With r2SCAN+rVV10, we obtain for glassy Ge–As–Te–Se (31 at.% Ge, 13 at.% As, 44 at.% Te and 12 at.% Se) (remark: a learned potential made the glass) a density of 5.196 g/cm³, a Young's modulus of 22.931 GPa, a mean coordination of 2.760, a mean bond length of 2.590 Å and a formation energy of 0.023 eV/atom.